formula & space group & case & functional & result \\
\hline
MnIr(110)/CoGa(111) junction & - & - & r2SCAN+rVV10 & work of separation W$_{sep}$ 4.49 J/m²; smallest cross-interface atomic separation 2.32 Å; work function difference (MnIr minus CoGa) 0.37 eV \\
Nb3Sb(PO4)6 & R3 & - & r²SCAN & occupation n_4d per Nb atom 2.5; centre of gravity of the occupied Nb 4d states with respect to the top of the valence band -6.02 eV; occupation n_5s per Sb atom 1.8; centre of gravity of the occupied Sb 5s states with respect to the top of the valence band -5.30 eV; occupation n_5p per Sb atom 1.2; centre of gravity of the occupied Sb 5p states with respect to the top of the valence band -6.07 eV \\
AuPd$_{3}$La$_{2}$Si$_{4}$ & #115 & - & r²SCAN & 400–700 nm absorption cross section per volume of a sphere in water in the small-particle limit 21 μm²/μm³; 700–1350 nm absorption cross section per volume of a sphere in water in the small-particle limit 7.4 μm²/μm³ \\
C$_{4}$H$_{4}$Cl$_{2}$ & #2 & at p = 4.5 GPa & G0W0+BSE & refractive index n at 589 nm with electron-hole interaction 1.958 \\